Q: What does r²SCAN + SOC give for AlCr2S6Sc in R3?
A: The spin magnetization is 0.39 T.

Q: What does r2SCAN give for lead aluminate in Ama2?
A: The static k value is 15.7.

Task: estimate the AM05 result for HfCoZnIn in Imm2.
Answer: theoretical energy gap 0.00 eV

Task: estimate the r²SCAN with HSE06 band edges result for H_i in hexaindium heptasulfide in P2_1/m (in the growth that favours it most) (remark: further charges may be stable).
Answer: formation energy with the Fermi level at midgap 1.36 eV

Task: estimate the r2SCAN result for Sr4CaAu2O8 in I4/mmm.
Answer: Vzz(Sr) 4.67 ×10²¹ V/m², asymmetry parameter of the electric field gradient at Sr 0.61, unsigned quadrupole coupling constant (QCC) of Sr 34.4 MHz, highest zero-field quadrupole resonance frequency of the Sr nuclei 5.57 MHz, Vzz(Ca) -0.65 ×10²¹ V/m² and asymmetry parameter of the electric field gradient at Ca 0.00

Q: What does r2SCAN give for GaNbRh in P-6m2?
A: The ρλ figure of merit along the worst transport axis is 15.4 ×10⁻¹⁶ Ω m².

Task: estimate the r²SCAN+rVV10 result for Ag3Sb4Te8 in P2/m.
Answer: ΔHf 0.10 eV atom⁻¹

Q: What does r2SCAN give for Cu3Au-type NiPt3?
A: The mean atomic volume is 14.3 Å³ per atom.